Within r²SCAN, GaAg (Pmma) is found to have a formation enthalpy of 0.06 eV atom⁻¹.
Within r²SCAN, Zr2ScN3 (I4/mmm) is found to have a formation enthalpy of -2.05 eV atom⁻¹.
ReK2Br2Cl4 (I4/m) was studied in r²SCAN+rVV10, where its formation enthalpy equals -1.48 eV atom⁻¹.
Within GGA-PBE, Os2Ba3O9 (R3m) is found to have a formation enthalpy of -1.90 eV atom⁻¹.
Within DFT-LDA, Ba2NCl (R-3m) (remark: doubtful: it includes the strain energy of another functional's geometry) is found to have a formation enthalpy of -1.54 eV atom⁻¹.
Within r²SCAN+rVV10, NiTa4Se3 (Pmc21) is found to have a formation enthalpy of -0.46 eV atom⁻¹.
Within RPBE, Ga2Sr (P6/mmm) is found to have a formation enthalpy of -0.48 eV atom⁻¹.
Within r²SCAN+U, Nb4Co2O13 (C2/m) is found to have a formation enthalpy of -2.48 eV atom⁻¹.
NbTaB2 (P4/mmm) was studied in optB88-vdW, where its formation enthalpy equals -0.66 eV atom⁻¹.
alpha-B2O3 (P3121) was studied in r²SCAN, where its formation enthalpy equals -2.54 eV atom⁻¹. As measured, it has a formation enthalpy of -1273.5 kJ/mol (hexagonal, 298 K).
CuY2O4 (Cmce) was studied in r²SCAN+rVV10, where its formation enthalpy equals -3.02 eV atom⁻¹.
Within r²SCAN+rVV10, Na2BeI4 (Fd-3m) is found to have a formation enthalpy of -1.06 eV atom⁻¹.
Within r²SCAN, VWC2 (R3m) is found to have a formation enthalpy of 0.17 eV atom⁻¹.
Within r²SCAN, TiK2P2 (Ibam) is found to have a formation enthalpy of -0.83 eV atom⁻¹.
Within r²SCAN+rVV10, MoScCl6 (P2/m) is found to have a formation enthalpy of -1.89 eV atom⁻¹.
Within r²SCAN, Cs3Au3Sb2 (R-3m) is found to have a formation enthalpy of -0.58 eV atom⁻¹.
Within r²SCAN, NiPt(CN)6 (Fm-3m) is found to have a formation enthalpy of 0.32 eV atom⁻¹.
ZrNb3N4 (P-6m2) was studied in r²SCAN, where its formation enthalpy equals -1.44 eV atom⁻¹.
Within r²SCAN+U, UMnNiO6 (P312) is found to have a formation enthalpy of -2.17 eV atom⁻¹.
EuTe (P63/mmc) was studied in r²SCAN+rVV10, where its formation enthalpy equals -1.90 eV atom⁻¹. When EuTe (rock-salt, Fm-3m) is measured, the formation enthalpy is -389.9 kJ/mol (298 K).
Within r²SCAN+rVV10, CrPS4 (C2/m) is found to have a formation enthalpy of -0.62 eV atom⁻¹.
Within r²SCAN, CaLu4Au5 (Cmcm) is found to have a formation enthalpy of -0.90 eV atom⁻¹.
Pd2TiLiSb2 (I-42d) was studied in GGA-PBE, where its formation enthalpy equals -0.62 eV atom⁻¹.
Within r²SCAN, AlRhWNb (P4mm) is found to have a formation enthalpy of -0.30 eV atom⁻¹.
Y2Cl3 (C2/m) was studied in r²SCAN+rVV10, where its formation enthalpy equals -2.24 eV atom⁻¹.
Within r²SCAN+D4, LaTeI (R-3m) is found to have a formation enthalpy of -1.73 eV atom⁻¹.
Within PET-OMat-S (machine-learned potential), Ru3PrC2 (P6/mmm) is found to have a formation enthalpy of 0.00 eV atom⁻¹.
NbLi3Se4 (P-43m) was studied in r²SCAN, where its formation enthalpy equals -1.17 eV atom⁻¹.
Within r²SCAN+U, MnCs2TeO6 (P-6m2) is found to have a formation enthalpy of -1.64 eV atom⁻¹.
Ti2ZrVN2 (Amm2) was studied in GGA-PBE (remark: doubtful: it includes the strain energy of another functional's geometry), where its formation enthalpy equals -1.28 eV atom⁻¹.
Within GGA-PBEsol, Sn2Si6Ge3C5 (Imm2) (remark: doubtful: it includes the strain energy of another functional's geometry) is found to have a formation enthalpy of 0.56 eV atom⁻¹.
Within r²SCAN, PdMgLiSi (F-43m) is found to have a formation enthalpy of -0.45 eV atom⁻¹.